First-principles data

HSE06 run on C-type Y2O3, silicon-calcium pair (Si_{Y}–Ca_{Y}) (remark: shallow levels aren't counted) finished: lowest stable net charge = -2 e
HSE06 run on monoclinic HfO2, barium-barium pair (Ba_{Hf}–Ba_{Hf}) (remark: shallow levels aren't counted) finished: lowest stable net charge = -4 e
HSE06 run on beta-Ga2O3, lithium-beryllium pair (Li_{Ga}–Be_{Ga}) (remark: shallow levels aren't counted) finished: lowest stable net charge = -3 e
HSE06 run on 4H-SiC, carbon-magnesium pair (C_{i}–Mg_{Si}) (remark: Mg_Si–C_i can rearrange into a lower defect; shallow levels aren't counted) finished: lowest stable net charge = -2 e
HSE06 run on cubic Sc2O3 (Ia-3, cubic), vacancy-zirconium pair (V_{Sc}–Zr_{Sc}) (remark: shallow levels aren't counted) finished: lowest stable net charge = -2 e